Fe₅Bi₄LaO₁₅ (P1, #1) | r²SCAN+U shifted to the HSE06 gap | long-wavelength refractive index: 2.43 | electronic contribution to the dielectric constant: 5.93 | optical constant n at 589 nm: 2.56 | optical anisotropy Δn in the long-wavelength limit: 0.086 | birefringence Δn at 589 nm: 0.109 | Abbe no.: 14
Mg₃TeSe₂ (Cc, #9), hole transport | r²SCAN + spin-orbit coupling | (PF/τ)_max (300 K): 9.4 ×10¹⁰ W/(m K² s) | (PF/τ)_max (600 K): 17 ×10¹⁰ W/(m K² s) | (PF/τ)_max (900 K): 20 ×10¹⁰ W/(m K² s)